Simulation summary

Formula; Space group; System; Functional; Migration barrier along [0 1 0] [eV]; Upper limit of the migration energy for three-dimensional diffusion [eV]
orthorhombic YF3 (yttrium trifluoride); Pnma; interstitial Sn diffusion, orthorhombic, q = +4; r2SCAN; 1.31; 1.88